Simulation summary

We ran r²SCAN+U on LiCuAsO<sub>4</sub> (P4<sub>2</sub>/m, no. 84) and found that its conventional cell volume is 174.4 Å³ and its number of formula units Z is 2.

When ZrTi<sub>3</sub>N<sub>4</sub> (P4/mmm, no. 123) is calculated with DFT-PBEsol, the conventional cell volume is 80.23 Å³ and the number of formula units Z is 1.

We ran DFT (r2SCAN) on brownmillerite-type Ca<sub>2</sub>Al<sub>2</sub>O<sub>5</sub> and found that its conventional cell volume (36 atoms) is 407.5 Å³ and its volume per atom is 11.32 Å³.

We ran r²SCAN+D3(BJ)-ATM on Sc<sub>2</sub>S<sub>3</sub> (Pnma, no. 62) and found that its conventional cell volume is 366.2 Å³ and its number of formula units Z is 4.

We ran DFT-PBE on In<sub>3</sub>Al<sub>3</sub>As<sub>2</sub>Sb<sub>4</sub> (Cm, no. 8) and found that its conventional cell volume is 740.6 Å³ and its number of formula units Z is 2.

We ran DFT (r2SCAN) on BaCuV2O7 (Pnma) and found that its conventional cell volume (44 atoms) is 619.5 Å³.

We ran DFT (r2SCAN) on Be<sub>27</sub>PoS<sub>26</sub> (F-43m, no. 216) and found that its conventional cell volume is 3201 Å³ and its number of formula units Z is 4.

We ran PET-MAD-S 1.6 (machine-learned potential) on PbTiSe3 (P-1) and found that its conventional cell volume (Z = 2) is 262.2 Å³.

When Rb<sub>2</sub>Li<sub>2</sub>ZrSe<sub>4</sub> (C2/m, no. 12) is calculated with r²SCAN+rVV10, the conventional cell volume is 456.1 Å³ and the number of atoms in the cell is 18.

We ran r²SCAN+rVV10 on Ba<sub>11</sub>InSb<sub>2</sub>As<sub>7</sub> (Iba2, no. 45) and found that its conventional cell volume is 2930 Å³ and its number of atoms in the cell is 84.

When CaScCu<sub>2</sub>Pb<sub>2</sub> (P-3m1, no. 164) is calculated with DFT (r2SCAN), the conventional cell volume (Z = 1) is 133.0 Å³.

We ran HISS on Nb<sub>5</sub>Si (Cmmm, no. 65) and found that its conventional cell volume is 204.4 Å³, its number of atoms in the cell is 12 and its volume per atom is 17.03 Å³.

When In2Ga2AlP4As (Cm) is calculated with DFT (r2SCAN), the conventional cell volume is 455.4 Å³, the number of atoms in the cell is 20 and the volume per atom is 22.77 Å³.

We ran SCAN on LiBO<sub>2</sub> (P2<sub>1</sub>/c, no. 14) and found that its conventional cell volume is 145.8 Å³, its number of formula units Z is 4 and its volume per atom is 9.110 Å³.

We ran DFT (r2SCAN) on CsPt<sub>4</sub>CdB<sub>2</sub> (I-42m, no. 121) and found that its conventional cell volume is 337.6 Å³, its number of formula units Z is 2 and its volume per atom is 21.10 Å³.

When CuCr<sub>2</sub>SnO<sub>6</sub> (R3, no. 146) is calculated with DFT-PBEsol, the conventional cell volume (hexagonal axes) is 308.1 Å³, the number of atoms in the cell is 30 and the volume per atom is 10.27 Å³.